Computed values

monoclinic NiAu2F8 [#14] / r²SCAN+U / bulk modulus 27 GPa
monoclinic Sr2AlS8O28 [#14] / hybrid DFT (HSE06) / calculated minimum vertical gap between the valence and conduction bands 0.17 eV